Computed values

At the vdW-DF2 level, CuIn2AsTe2 (I-4m2, no. 119) shows a shear modulus (VRH average) of 16.22 GPa, a Hill Young's modulus EH of 41.93 GPa, a C11 of 57.66 GPa, a C12 of 16.71 GPa, a C13 of 26.66 GPa and a C33 of 48.07 GPa.

According to r2SCAN, the rhodium palladium antimonide RhPdSb4 (P21/c, no. 14) has a mean atomic volume of 23 Å^3/atom.